Simulation summary

With r²SCAN, we obtain for MgIn2Si2O8 (space group P21/c) a volume of the unit cell (26 atoms) of 315.4 Å³.
With SevenNet-l3i5+D3(BJ) (machine-learned potential), we obtain for trigonal Zr2GeO6 (space group P-3m1) a unit cell volume of 95.32 Å³ and a number of atoms in the cell of 9.